DFT results

| Compound | Symmetry | Theory | Result |
|---|---|---|---|
| SrSn$_3$O$_4$ | #190 | HSEsol | unit-cell volume 279.0 Å³; number of formula units Z 2 |
| Mo4SeTe7 | P3m1 | rev-vdW-DF2 | unit cell volume 296.4 Å³; number of formula units Z 1; volume per atom 24.70 Å³ |
| IrPt$_5$Zn$_6$ | #10 | r²SCAN | unit-cell volume 168.6 Å³; number of formula units Z 1 |
| enargite-type copper(I) tetrathiophosphate | - | r²SCAN | unit cell volume (Z = 2) 274.2 Å³ |
| Ca$_2$CdO$_3$ | #71 | r²SCAN | volume of the conventional unit cell (Z = 2) 161.8 Å³ |
| SnSiO$_4$ | #9 | GGA-PBE | unit cell volume (24 atoms) 516.0 Å³; volume per atom 21.50 Å³ |
| SnPtO$_4$ | #109 | MACE-MPA-0 (machine-learned potential) | unit cell volume 288.1 Å³; number of formula units Z 4; volume per atom 12.00 Å³ |
| silver subfluoride (Ag$_2$F) | #164 | GGA-PBEsol | volume of the conventional unit cell 43.14 Å³; number of atoms in the cell 3 |
| Nb$_3$Ni$_2$Si$_3$ | #63 | r²SCAN | unit cell volume 444.8 Å³; number of atoms in the cell 32 |
| AlBNAs | R3m | rev-vdW-DF2 | unit cell volume (hexagonal axes, Z = 3) 150.6 Å³ |
| Ga$_2$GeSiO$_7$ | #8 | r²SCAN | unit cell volume (22 atoms) 242.1 Å³; volume per atom 11.01 Å³ |
| CaFeNiSi$_2$ | #119 | SevenNet-0 (machine-learned potential) | unit cell volume (10 atoms) 153.5 Å³ |
| ScBe$_2$C$_2$ | #139 | r²SCAN | unit cell volume 84.60 Å³; number of atoms in the cell 10 |
| Ca$_2$LaTaN$_4$ | #119 | GGA-PBEsol | volume of the unit cell (Z = 2) 225.0 Å³ |
| Na$_5$Li$_4$Bi$_5$S$_{12}$ | #156 | r²SCAN+rVV10 | conventional cell volume 572.0 Å³; number of atoms in the cell 26 |
| Ge$_2$SSe | #31 | rev-vdW-DF2 | unit cell volume 177.5 Å³; number of formula units Z 2; volume per atom 22.18 Å³ |